Calculated properties

1. TaNb2As (I-4), (110) surface, 14.5 Å film: HSE06 work function 3.73 eV
2. C49 titanium disilicide(151) surface: r2SCAN work function 4.37 eV [observed: TiSi2 (Fddd): work function = 3.95 eV]